With r2SCAN+rVV10, we obtain for In4As3Se (I-42m) a N_5s(E_F) of In in states/(eV·In atom) of 0.17, a N_5p(E_F) of In in states/(eV·In atom) of 0.15, a N_4s(E_F) of As in states/(eV·As atom) of 0.070, a N_4p(E_F) of As in states/(eV·As atom) of 0.13 and a N_4p(E_F) of Se in states/(eV·Se atom) of 0.12.

With r²SCAN, we obtain for ErSi2 (P6/mmm) a N_5d(E_F) of Er in states/(eV·Er atom) of 0.62 and a N_3p(E_F) of Si in states/(eV·Si atom) of 0.36.

With r²SCAN, we obtain for Sn3Ni12W (P4/mmm) a N_5d(E_F) of W in states/(eV·W atom) of 1.97, a N_3d(E_F) of Ni in states/(eV·Ni atom) of 0.58, a N_5s(E_F) of Sn in states/(eV·Sn atom) of 0.012 and a N_5p(E_F) of Sn in states/(eV·Sn atom) of 0.34.

Calculations on SnY3N (Cmcm) with r²SCAN yield a N_4d(E_F) of Y in states/(eV·Y atom) of 0.77, a N_5s(E_F) of Sn in states/(eV·Sn atom) of 0.014, a N_5p(E_F) of Sn in states/(eV·Sn atom) of 0.17 and a N_2p(E_F) of N in states/(eV·N atom) of 0.046.

Calculations on V12GaSi3 (Pmmm) with r²SCAN yield a N_3d(E_F) of V in states/(eV·V atom) of 1.28, a N_4s(E_F) of Ga in states/(eV·Ga atom) of 0.018, a N_4p(E_F) of Ga in states/(eV·Ga atom) of 0.33 and a N_3p(E_F) of Si in states/(eV·Si atom) of 0.19.

Calculations on Mg7Zn3 (C2/m) with r²SCAN yield a N_3d(E_F) of Zn in states/(eV·Zn atom) of 0.005.

With r²SCAN, we obtain for Ga3CrV12 (Pmmm) a N_3d(E_F) of V in states/(eV·V atom) of 0.92, a N_3d(E_F) of Cr in states/(eV·Cr atom) of 0.27, a N_4s(E_F) of Ga in states/(eV·Ga atom) of 0.017 and a N_4p(E_F) of Ga in states/(eV·Ga atom) of 0.16.

Calculations on Ba4In3Sn (Pmm2) with r²SCAN yield a N_5d(E_F) of Ba in states/(eV·Ba atom) of 0.47, a N_5s(E_F) of In in states/(eV·In atom) of 0.018, a N_5p(E_F) of In in states/(eV·In atom) of 0.81, a N_5s(E_F) of Sn in states/(eV·Sn atom) of 0.004 and a N_5p(E_F) of Sn in states/(eV·Sn atom) of 0.25.

Calculations on La6NiRhIr2 (R3) with r²SCAN yield a N_5d(E_F) of La in states/(eV·La atom) of 0.71, a N_4f(E_F) of La in states/(eV·La atom) of 0.076, a N_3d(E_F) of Ni in states/(eV·Ni atom) of 0.23, a N_4d(E_F) of Rh in states/(eV·Rh atom) of 0.17 and a N_5d(E_F) of Ir in states/(eV·Ir atom) of 0.16.

Calculations on V4P2N (Pbam) with r²SCAN yield a N_3d(E_F) of V in states/(eV·V atom) of 0.97, a N_3p(E_F) of P in states/(eV·P atom) of 0.077 and a N_2p(E_F) of N in states/(eV·N atom) of 0.080.

With r²SCAN, we obtain for TaH2 (Fm-3m) a N_5d(E_F) of Ta in states/(eV·Ta atom) of 0.95 and a N_1s(E_F) of H in states/(eV·H atom) of 0.007.

With r²SCAN, we obtain for YLaGe2 (Pmc21) a N_5d(E_F) of La in states/(eV·La atom) of 0.73, a N_4f(E_F) of La in states/(eV·La atom) of 0.074, a N_4d(E_F) of Y in states/(eV·Y atom) of 0.77, a N_4s(E_F) of Ge in states/(eV·Ge atom) of 0.024 and a N_4p(E_F) of Ge in states/(eV·Ge atom) of 0.20.

Calculations on Ca3Co4Si4 (I-43m) with r²SCAN yield a N_3d(E_F) of Ca in states/(eV·Ca atom) of 0.36, a N_3d(E_F) of Co in states/(eV·Co atom) of 0.91 and a N_3p(E_F) of Si in states/(eV·Si atom) of 0.36.

Calculations on Pt (I4/mmm) with r²SCAN yield a N_5d(E_F) of Pt in states/(eV·Pt atom) of 0.90.

With r²SCAN, we obtain for Ga3CuLa (I4mm) a N_5d(E_F) of La in states/(eV·La atom) of 0.51, a N_4f(E_F) of La in states/(eV·La atom) of 0.080, a N_3d(E_F) of Cu in states/(eV·Cu atom) of 0.082, a N_4s(E_F) of Ga in states/(eV·Ga atom) of 0.037 and a N_4p(E_F) of Ga in states/(eV·Ga atom) of 0.22.

Calculations on CuSb (Cmcm) with r²SCAN yield a N_3d(E_F) of Cu in states/(eV·Cu atom) of 0.11, a N_5s(E_F) of Sb in states/(eV·Sb atom) of 0.043 and a N_5p(E_F) of Sb in states/(eV·Sb atom) of 0.42.

With r²SCAN, we obtain for ZnCo4Sc (F-43m) a N_3d(E_F) of Sc in states/(eV·Sc atom) of 0.53, a N_3d(E_F) of Co in states/(eV·Co atom) of 1.13 and a N_3d(E_F) of Zn in states/(eV·Zn atom) of 0.012.

With r2SCAN+rVV10, we obtain for AsTeSe3 (P21/m) a N_4s(E_F) of As in states/(eV·As atom) of 0.019, a N_4p(E_F) of As in states/(eV·As atom) of 0.090, a N_5s(E_F) of Te in states/(eV·Te atom) of 0.005, a N_5p(E_F) of Te in states/(eV·Te atom) of 0.38 and a N_4p(E_F) of Se in states/(eV·Se atom) of 0.16.

With r²SCAN, we obtain for Pd3NbHf4 (P4/mmm) a N_5d(E_F) of Hf in states/(eV·Hf atom) of 1.11, a N_4d(E_F) of Nb in states/(eV·Nb atom) of 1.42 and a N_4d(E_F) of Pd in states/(eV·Pd atom) of 0.29.

Calculations on Ti2Pd3Au6 (C2/m) with r²SCAN yield a N_3d(E_F) of Ti in states/(eV·Ti atom) of 1.24, a N_4d(E_F) of Pd in states/(eV·Pd atom) of 0.21 and a N_5d(E_F) of Au in states/(eV·Au atom) of 0.086.

Calculations on Ti6CTe (R-3m) with r²SCAN yield a N_3d(E_F) of Ti in states/(eV·Ti atom) of 0.80, a N_2p(E_F) of C in states/(eV·C atom) of 0.033, a N_5s(E_F) of Te in states/(eV·Te atom) of 0.019 and a N_5p(E_F) of Te in states/(eV·Te atom) of 0.049.

Calculations on Ag5AsS5 (C2/m) with r²SCAN yield a N_4d(E_F) of Ag in states/(eV·Ag atom) of 0.19, a N_4s(E_F) of As in states/(eV·As atom) of 0.078, a N_4p(E_F) of As in states/(eV·As atom) of 0.35 and a N_3p(E_F) of S in states/(eV·S atom) of 0.48.

With r2SCAN+rVV10, we obtain for Y8Si3AsTe4 (R-3m) a N_4d(E_F) of Y in states/(eV·Y atom) of 0.27, a N_3p(E_F) of Si in states/(eV·Si atom) of 0.075, a N_4s(E_F) of As in states/(eV·As atom) of 0.001, a N_4p(E_F) of As in states/(eV·As atom) of 0.034, a N_5s(E_F) of Te in states/(eV·Te atom) of 0.001 and a N_5p(E_F) of Te in states/(eV·Te atom) of 0.043.

With r²SCAN, we obtain for RuMgSi (I4mm) a N_4d(E_F) of Ru in states/(eV·Ru atom) of 0.14 and a N_3p(E_F) of Si in states/(eV·Si atom) of 0.064.